First-principles data

Q: What does r²SCAN give for a (11-20) slab of intermetallic RuCu (about 8 Å thick, with Ir for the outermost Ru)?
A: The workfunction is 4.72 eV.

Task: estimate the r²SCAN+U result for CaLa2FeO6 (C2/m).
Answer: shear modulus 48.8 GPa, tensile modulus 130 GPa, Poisson coefficient 0.34, density 5.83 g cm⁻³, K 128 GPa and A_U 2.0

Task: estimate the GGA-PBEsol result for ZnBa2O2Br2 (C2/m, no. 12) (on the lattice of Sr2ZnO2Br2).
Answer: calculated band gap E_g 3.99 eV

Q: What does r²SCAN+D3(BJ) give for TaWV2S8 (Pmm2) (+0.8% biaxial strain in the (010) plane)?
A: The largest V–ligand distance in the first coordination shell is 2.410 Å and the lattice strain Δd/d_0 of the (010) planes is -0.280 %.

Q: What does r²SCAN+rVV10 give for V2CAs2 (R-3m, no. 166)?
A: The energy per unit area required to peel a layer from the bulk is 24.1 meV Å⁻², the layer exfoliation energy (ΔE_exf) is 37 meV/atom, the exfoliation energy for a more favorable stacking order is 26.5 meV Å⁻², the density of states D(E_F) of the free-standing layer is 0.62 per eV per atom and the work function W of the 2D sheet is 5.25 eV.

Q: What does r²SCAN+rVV10 give for the potassium copper neptunium telluride K2Cu2NpTe4 (C2/m, no. 12)?
A: The 3p orbital population per K atom (occupied states) is 6.0, the centre of gravity of the occupied K 3p states with respect to the top of the valence band is -14.56 eV, the 3d orbital population per Cu atom (occupied states) is 9.8, the centre of gravity of the occupied Cu 3d states with respect to the top of the valence band is -2.28 eV, the 6d orbital population per Np atom (occupied states) is 2.4 and the 5f orbital population per Np atom (occupied states) is 4.1.

Task: estimate the HSE result for a W dopant on a Cd site in cadmium telluride CdTe.
Answer: trap level E_t − E_v (2+/1+) 0.72 eV and trap depth E_c − E_t (2+/1+) 0.86 eV

Task: estimate the GGA-PBEsol result for intermetallic Fe5Co2 (C2/m, no. 12) (+1.5% uniaxial strain along [010]).
Answer: average DOS within approximately ±0.2 eV of the Fermi level 0.684 states/eV per atom, spin polarization near E_F -16.98 %, maximum atom-resolved spin moment 2.542 μ_B, total energy per atom referenced to zero strain 1.412 meV/atom and uniaxial tensile stress (negative in compression) 2.869 GPa